| Formula | Space group | Theory | Direct absorption onset at α = 1 μm⁻¹ [eV] | Calculated E$_{onset}$ − E$_g$ [eV] | Direct absorption onset at α = 10 μm⁻¹ [eV] | Absorption coefficient at 589 nm from direct transitions [per μm] | Photovoltaic efficiency limit of a 0.5 μm film from direct optical transitions [%] |
|---|---|---|---|---|---|---|---|
| RbLa$_2$Ti$_2$NbO$_{10}$ | P4mm | r2SCAN shifted to the HSE06 gap | 4.29 | 0.96 | 4.87 | 0.00 | 0.2 |